Formula & Space group & Case & Theory & Effective mass m* of electrons along the axis of smallest mass from the HSE06 hybrid functional [m₀] & Largest principal electron effective mass (HSE06) [m₀] & m*$_{DOS}$,e (HSE06) [m₀] & Assured HSE06 electron DOS effective mass [m₀] & Electron complexity factor (HSE06) & Assured N$_v$*K* for electrons (HSE06) \\
\hline
SrMg5P4 & P-3m1 & carriers: electrons & a calculation of masses (PBEsol's bands fitted to HSE06's, without spin-orbit coupling) & 0.31 & 7.77 & 1.89 & 1.89 & 8.4 & 8.4 \\